First-principles data

| Compound | Symmetry | Case | Theory | Result |
|---|---|---|---|---|
| Ba$_{2}$MgCaSe$_{4}$ | P2/m | - | DFT-PBEsol | total (electronic + ionic) dielectric constant 16.6 |
| Cu$_{8}$Zn$_{2}$Si | C2/m | - | DFT-r2SCAN | DOS at E$_{F}$ 0.26 per eV per atom |
| InSbS3 | Cmc21 | -1.2% uniaxial strain along [010] | HSE06+D3(BJ) | lowest zone-center optical phonon frequency (negative if imaginary) 35.75 cm⁻¹ |
| Bi$_{2}$Mo$_{2}$O$_{7}$(TeO$_{3}$)$_{2}$ | P$\bar{1}$ | - | r2SCAN shifted to the HSE06 gap | direct absorption onset at α = 1 μm⁻¹ 3.89 eV; calculated E$_{onset}$ − E$_{g}$ 0.08 eV; direct absorption onset at α = 10 μm⁻¹ 4.03 eV; absorption coefficient at 589 nm from direct transitions 0.00 per μm; theoretical maximum power conversion efficiency of a 0.5 μm thick solar cell from direct absorption 0.1 % |